Computed values

Ce2Te7O17Br2 [P2/c]; r²SCAN; mean Bader basin volume V_Bader of Ce 15.4 Å^3; mean Bader basin volume V_Bader of Te 19.3 Å^3; mean Bader basin volume V_Bader of Br 37.9 Å^3; mean Bader basin volume V_Bader of O 15.3 Å^3
BaMg2Au [Cmcm]; r²SCAN; mean Bader basin volume V_Bader of Ba 31.8 Å^3; mean Bader basin volume V_Bader of Mg 16.3 Å^3; mean Bader basin volume V_Bader of Au 49.5 Å^3
NbNiRu [Amm2]; r²SCAN; mean Bader basin volume V_Bader of Nb 12.8 Å^3; mean Bader basin volume V_Bader of Ni 12.5 Å^3; mean Bader basin volume V_Bader of Ru 16.4 Å^3
SrSnOTe [Pnma]; r²SCAN+rVV10; mean Bader basin volume V_Bader of Sr 18.7 Å^3; mean Bader basin volume V_Bader of Sn 26.0 Å^3; mean Bader basin volume V_Bader of O 16.0 Å^3; mean Bader basin volume V_Bader of Te 42.6 Å^3
C20H8Br2O2 [P21/c]; r²SCAN+rVV10; mean Bader basin volume V_Bader of C 9.8 Å^3; mean Bader basin volume V_Bader of H 6.3 Å^3; mean Bader basin volume V_Bader of O 18.6 Å^3; mean Bader basin volume V_Bader of Br 34.1 Å^3
W2MoTe2Se4 [P3m1]; r²SCAN+rVV10; mean Bader basin volume V_Bader of W 14.6 Å^3; mean Bader basin volume V_Bader of Mo 15.3 Å^3; mean Bader basin volume V_Bader of Te 29.9 Å^3; mean Bader basin volume V_Bader of Se 25.4 Å^3
RbAg2PSe4 [I-42m]; r²SCAN+rVV10; mean Bader basin volume V_Bader of Rb 25.4 Å^3; mean Bader basin volume V_Bader of Ag 23.8 Å^3; mean Bader basin volume V_Bader of P 14.9 Å^3; mean Bader basin volume V_Bader of Se 30.1 Å^3
Be2NpI8 [C2/m]; r²SCAN+rVV10; mean Bader basin volume V_Bader of Be 2.7 Å^3; mean Bader basin volume V_Bader of Np 21.3 Å^3; mean Bader basin volume V_Bader of I 48.6 Å^3
YAg8 [I4/mmm]; r²SCAN; mean Bader basin volume V_Bader of Y 14.7 Å^3; mean Bader basin volume V_Bader of Ag 19.1 Å^3
EuMo6S8 [P-1]; r²SCAN; mean Bader basin volume V_Bader of Eu 19.5 Å^3; mean Bader basin volume V_Bader of Mo 13.3 Å^3; mean Bader basin volume V_Bader of S 23.0 Å^3
SrCaAuAl [Amm2]; r²SCAN; mean Bader basin volume V_Bader of Sr 22.3 Å^3; mean Bader basin volume V_Bader of Ca 17.4 Å^3; mean Bader basin volume V_Bader of Au 45.2 Å^3; mean Bader basin volume V_Bader of Al 32.3 Å^3
LaZrGa3 [Cmcm]; r²SCAN; mean Bader basin volume V_Bader of La 22.7 Å^3; mean Bader basin volume V_Bader of Zr 18.2 Å^3; mean Bader basin volume V_Bader of Ga 22.9 Å^3
Rb6Au3O [R-3]; r²SCAN; mean Bader basin volume V_Bader of Rb 34.7 Å^3; mean Bader basin volume V_Bader of Au 59.8 Å^3; mean Bader basin volume V_Bader of O 22.6 Å^3
CaBi2O4 [R3m]; r²SCAN; mean Bader basin volume V_Bader of Ca 13.3 Å^3; mean Bader basin volume V_Bader of Bi 19.6 Å^3; mean Bader basin volume V_Bader of O 17.1 Å^3
BaAg7Zn5 [Imm2]; r²SCAN; mean Bader basin volume V_Bader of Ba 24.2 Å^3; mean Bader basin volume V_Bader of Ag 19.5 Å^3; mean Bader basin volume V_Bader of Zn 15.2 Å^3
Ag5Si2S7 [Cc]; r²SCAN; mean Bader basin volume V_Bader of Ag 21.1 Å^3; mean Bader basin volume V_Bader of Si 6.0 Å^3; mean Bader basin volume V_Bader of S 26.1 Å^3
Y5In2Bi [I4/mcm]; r²SCAN; mean Bader basin volume V_Bader of Y 21.0 Å^3; mean Bader basin volume V_Bader of In 39.3 Å^3; mean Bader basin volume V_Bader of Bi 46.9 Å^3
C9H11Cu2N15 [P-1]; r²SCAN+rVV10; mean Bader basin volume V_Bader of Cu 11.1 Å^3; mean Bader basin volume V_Bader of C 10.1 Å^3; mean Bader basin volume V_Bader of N 13.7 Å^3; mean Bader basin volume V_Bader of H 5.3 Å^3
TiPd4Pt3 [Immm]; r²SCAN; mean Bader basin volume V_Bader of Ti 8.8 Å^3; mean Bader basin volume V_Bader of Pd 14.9 Å^3; mean Bader basin volume V_Bader of Pt 17.2 Å^3
La3MnN5 [I4/mcm]; r²SCAN; mean Bader basin volume V_Bader of La 18.4 Å^3; mean Bader basin volume V_Bader of Mn 7.6 Å^3; mean Bader basin volume V_Bader of N 13.9 Å^3
IrGa2Al6 [P-62m]; r²SCAN; mean Bader basin volume V_Bader of Ir 36.8 Å^3; mean Bader basin volume V_Bader of Ga 26.2 Å^3; mean Bader basin volume V_Bader of Al 9.8 Å^3
Zr2PTe [P63/mmc]; r²SCAN; mean Bader basin volume V_Bader of Zr 14.8 Å^3; mean Bader basin volume V_Bader of P 23.9 Å^3; mean Bader basin volume V_Bader of Te 32.9 Å^3
TiVRhIn [F-43m]; r²SCAN; mean Bader basin volume V_Bader of Ti 10.9 Å^3; mean Bader basin volume V_Bader of V 13.2 Å^3; mean Bader basin volume V_Bader of Rh 22.0 Å^3; mean Bader basin volume V_Bader of In 18.0 Å^3
KGaI4 [P21/c]; r²SCAN+rVV10; mean Bader basin volume V_Bader of K 23.3 Å^3; mean Bader basin volume V_Bader of Ga 15.0 Å^3; mean Bader basin volume V_Bader of I 52.4 Å^3